DFT results

We ran GGA-PBEsol on CoFe₄Ge₂ (space group R3̄m, no. 166) and found that its current-weighted average electron MFP ⟨ℓ⟩ at 300 K is 6.5 nm and its current spin polarization (majority spin positive) is 45 %.

When Al₃Gd (space group R3̄m, no. 166) is calculated with GGA-PBEsol, the current-weighted average electron MFP ⟨ℓ⟩ at 300 K is 11 nm and the absolute value of the transport spin polarization is 0.0 %.

We ran GGA-PBEsol on SnCu₄Mn (space group F4̄3m, no. 216) and found that its current-weighted average electron MFP ⟨ℓ⟩ at 300 K is 15 nm and its absolute value of the transport spin polarization is 0.0 %.